formula; space group; case; functional; remark; relative energy E_rel (reference: C2/c ordering) [meV per atom]
SbTeSe₄; C2/m; ordered variant in C2/m; DFT (LDA); doubtful: it includes the strain energy of another functional's geometry; -0.496